First-principles data

NiTaTe [P21/m, no. 11] by r²SCAN+rVV10 => conventional cell volume (Z = 4) 236.3 Å³